First-principles data

| Compound | Symmetry | Functional | Maximum polar LO phonon wavenumber [cm⁻¹] |
|---|---|---|---|
| FeNbO4 | C2/m | r2SCAN+U and HSE06 | 1005 |
| austinite calcium zinc arsenate hydroxide | - | r2SCAN | 3451 |